## Co4RhAl5 (space group P4/mmm)
r2SCAN results
unit cell volume (Z = 1): 116.5 Å³

## zinc-blende MgS
PBEsol results
unit cell volume: 180.2 Å³
number of formula units Z: 4

## double perovskite SnMgLa2O6
PBE0 results
unit cell volume (20 atoms): 258.8 Å³
volume per atom: 12.94 Å³

## C15 NbCr2 (space group Fd-3m)
PET-OMat-S (machine-learned potential) results
cell volume: 336.1 Å³
number of formula units Z: 8

## In2CS (space group R3m)
PBEsol results
cell volume V (hexagonal axes): 247.2 Å³
number of atoms in the cell: 12

## copper indium antimonide (Cu3In2Sb4) (space group I4/mcm)
r²SCAN+rVV10 results
unit cell volume: 744.8 Å³
number of atoms in the cell: 36
volume per atom: 20.69 Å³

## Pt7RuN16 (space group R-3)
r2SCAN results
unit cell volume (hexagonal axes): 674.6 Å³
number of formula units Z: 3
volume per atom: 9.370 Å³

## Sc2InN3 (space group C2/m)
PBE results
unit-cell volume (24 atoms): 287.8 Å³

## iridium silicide (Ir4Si3) (space group I-43d)
r2SCAN results
cell volume: 403.5 Å³
number of atoms in the cell: 28

## Mg3K2GeP4 (space group C222)
r2SCAN results
volume of the conventional unit cell: 492.1 Å³
number of atoms in the cell: 20

## hexagonal Co3N
PBE results
unit cell volume (Z = 2): 77.80 Å³

## niobium ruthenium silicide (Nb5RuSi2) (space group P-4m2)
HSE06 results
cell volume (Z = 1): 125.4 Å³

## ZnSrOS (space group I2_12_12_1)
r²SCANh results
unit cell volume (16 atoms): 303.2 Å³

## intermetallic Cr4Rh7Pt (space group P-1)
r2SCAN results
cell volume V: 164.9 Å³
number of formula units Z: 1
volume per atom: 13.74 Å³

## ordered Ga0.5In0.5N (space group P3m1)
r2SCAN results
volume of the unit cell (4 atoms): 53.80 Å³
volume per atom: 13.45 Å³

## B19 IrMo
LDA results
cell volume V: 56.88 Å³
number of formula units Z: 2

## copper calcium chloride (Cu2CaCl4) (space group P-42m)
LDA results
cell volume (Z = 1): 157.9 Å³

## SrSiAsP (space group I2_12_12_1)
r²SCAN+D3(BJ) results
cell volume (Z = 4): 379.3 Å³
volume per atom: 23.71 Å³

## Sb4Te3 (space group R-3m)
rev-vdW-DF2 results
conventional cell volume (hexagonal axes, 42 atoms): 1354 Å³
volume per atom: 32.24 Å³

## Re4S5Se3 (space group Pm)
optB88-vdW results
cell volume: 231.6 Å³
number of formula units Z: 1

## strontium magnesium platinum silicide (SrMgPtSi2) (space group F222)
PBEsol results
unit cell volume (Z = 4): 378.4 Å³

## titanium aluminum nitride (Ti3AlN4) (space group R-3m)
MACE-MPA-0 (machine-learned potential) results
unit cell volume (hexagonal axes, 24 atoms): 224.4 Å³

## WGe3O8 (space group Immm)
PBEsol results
unit cell volume: 243.0 Å³
number of formula units Z: 2
volume per atom: 10.13 Å³

## ordered In0.5Ga0.5Se (space group R3m)
rev-vdW-DF2 results
cell volume V (hexagonal axes): 326.7 Å³
number of atoms in the cell: 12